DFT results

formula  symmetry  theory  theoretical lowest direct bandgap including spin-orbit interaction [eV]  experimental value
Cu3P4S3I3  Pnma  r²SCAN+rVV10  1.53  -
Cs10O3I4  I4/mmm  r²SCAN+rVV10  1.03  -
NaTlCeF6  P-31c  r2SCAN  1.99  -
Sr3PbBr8  C222  r²SCAN+rVV10  3.73  -
Ca2CuO2I  R-3m  r2SCAN  2.83  -
NaPtBr5  C2/c  r²SCAN+rVV10  0.37  -
B1 PbS  -  r²SCAN+rVV10  0.10  smallest direct gap 0.41 eV (rocksalt, 300 K)
Cs3HI2  P-3m1  r²SCAN+rVV10  3.50  -